Computed values

GGA-PBEsol predicts that Pt2GeCO2 in Pc, monoclinic has a unit-cell volume of 150.9 Å³ and a number of atoms in the cell of 12.
r²SCAN+U gives NaBeMnF5 in C2/c, monoclinic a unit-cell volume (Z = 4) of 390.7 Å³.
r²SCAN predicts that Ba2HgPdO4 in P4/mmm, tetragonal has a unit-cell volume (Z = 1) of 155.4 Å³.
GGA-PBE predicts that CsNaSn2 in C2/c, monoclinic has a unit-cell volume of 1405 Å³ and a number of formula units Z of 8.